Simulation summary

Q: What does r2SCAN+D3(BJ)-ATM give for neutral antisite scandium on the yttrium sublattice (ScY) in Ge₂ScY in Pmc2₁, orthorhombic (32 atoms per supercell, pure elements as reference) (remark: doubtful: it includes the strain energy of another functional's geometry)?
A: The formation enthalpy is 0.21 eV.

Task: estimate the HSE06 result for a neutral vacant yttrium site (VY) in Ga₂Mg₃PtY₃ in P31m, trigonal (27 atoms per supercell, pure elements as reference) (remark: doubtful: it includes the strain energy of another functional's geometry).
Answer: formation enthalpy 3.79 eV

Q: What does HSE06 give for a neutral W vacancy (next to 3 Ti and 11 W) in TiW6 in R-3m (28-atom cell, Ti-rich) (remark: doubtful: it includes the strain energy of another functional's geometry)?
A: The formation enthalpy is 5.45 eV.

Task: estimate the PBEsol result for a neutral C interstitial in V6RhPd in Pm-3 (32-atom cell, from the pure elements) (remark: doubtful: two programs disagree under PBEsol).
Answer: formation enthalpy 1.19 eV

Q: What does HSE06 give for neutral interstitial boron (Bᵢ) in As₅BGa₄ in I-4, tetragonal (40 atoms per supercell, pure elements as reference) (remark: doubtful: it includes the strain energy of another functional's geometry)?
A: The formation enthalpy is 3.70 eV.

Q: What does r²SCAN give for a neutral vacant nitrogen site (VN) in N₃O₂Zr₈ in C2/m, monoclinic (N-rich growth conditions)?
A: The formation enthalpy is 3.31 eV.

Task: estimate the HSE06 result for neutral hydrogen at an interstitial site (Hᵢ) in CaCuO₈W₂ in P-1, triclinic (36 atoms per supercell, pure elements as reference) (remark: doubtful: it includes the strain energy of another functional's geometry).
Answer: formation enthalpy -0.02 eV

Task: estimate the r²SCAN result for a neutral vacant germanium site (VGe) (next to 1 Ge and 3 Sn) in GeSn in Cm, monoclinic (Sn-rich environment, 36 atoms per supercell).
Answer: formation enthalpy 2.00 eV